DFT results

a SnO2(110)/Ca3SiO(100) heterostructure was studied in r2SCAN+rVV10 with HSE06 band edges, where its valence offset (film less substrate) equals -3.81 eV and its conduction offset (film less substrate) equals -1.51 eV.
I-43d Bi4Si3O12(110) on F-43m BeS(110) was studied in r2SCAN+rVV10 with HSE06 band edges, where its valence offset (film less substrate) equals -0.910 eV and its conduction offset (film less substrate) equals -0.154 eV.
Within r2SCAN+rVV10 with HSE06 band edges, P-6m2 InSe(0001) on F-43m CdS(111)A is found to have a valence offset (film less substrate) of -0.192 eV and a conduction offset (film less substrate) of -1.20 eV.
a SrHfO3(101)/SrO(100) heterostructure was studied in r2SCAN+rVV10 with HSE06 band edges, where its valence offset (film less substrate) equals 0.26 eV and its conduction offset (film less substrate) equals 1.23 eV.
Within hybrid DFT (HSE06), a CuGaSe2(101)/ZnGeAs2(101) heterostructure, fit 2 (remark: this method missed its lab check) is found to have a valence offset (film less substrate) of -0.77 eV and a conduction offset (film less substrate) of -0.45 eV.
a MgGeP2(110)/CdSiAs2(110) heterostructure was studied in r2SCAN+rVV10 with dielectric-dependent hybrid r2SCAN band edges (remark: not checked against measurements), where its valence offset (film less substrate) equals -0.70 eV and its conduction offset (film less substrate) equals 0.03 eV.
Within r2SCAN+rVV10 with HSE06 band edges, a Ba4Sb2O(101)/CuGaS2(103) heterostructure is found to have a valence offset (film less substrate) of 0.91 eV and a conduction offset (film less substrate) of -0.32 eV.
Within r2SCAN+rVV10 with HSE06 band edges, an In2Ge2O7(110)/InPO4(112) heterostructure is found to have a valence offset (film less substrate) of -0.21 eV and a conduction offset (film less substrate) of -0.86 eV.
Within r2SCAN+rVV10 with HSE06 band edges, a LuNbO4(110)/SnO2(100) heterostructure is found to have a valence offset (film less substrate) of 0.992 eV and a conduction offset (film less substrate) of 3.34 eV.
Ibam Ba2ZnSb2(010) on P-31m CdAs2O6(10-12), fit 2 was studied in r2SCAN+rVV10 with HSE06 band edges, where its valence offset (film less substrate) equals 3.71 eV and its conduction offset (film less substrate) equals 0.104 eV.
Within r2SCAN+rVV10 with HSE06 band edges, an AgBr(100)/BaMg2Bi2(0001) heterostructure is found to have a valence offset (film less substrate) of -1.52 eV and a conduction offset (film less substrate) of -0.146 eV.
F-43m CuBr(100) on F-43m AlAs(100), fit 2 was studied in r2SCAN+rVV10 with dielectric-dependent hybrid r2SCAN band edges (remark: not checked against measurements), where its valence offset (film less substrate) equals 0.19 eV and its conduction offset (film less substrate) equals 0.63 eV.
Within r2SCAN+rVV10 with dielectric-dependent hybrid r2SCAN band edges, a CuInS2(110)/AlAs(110) heterostructure is found to have a valence offset (film less substrate) of 0.13 eV.
Within r2SCAN+rVV10 with HSE06 band edges, P-4m2 AlInAs2(100) [zincblende (110)] on F-43m ZnTe(110) is found to have a valence offset (film less substrate) of -0.0753 eV and a conduction offset (film less substrate) of -0.711 eV.
a Gd2O3(110)/BeSe(110) heterostructure was studied in r2SCAN+rVV10 with HSE06 band edges (remark: 4f levels left out), where its valence offset (film less substrate) equals -2.57 eV and its conduction offset (film less substrate) equals -0.52 eV.
F-43m AlP(110) on I41/a BaWO4(001) was studied in r2SCAN+rVV10 with HSE06 band edges, where its valence offset (film less substrate) equals 3.70 eV and its conduction offset (film less substrate) equals -0.25 eV.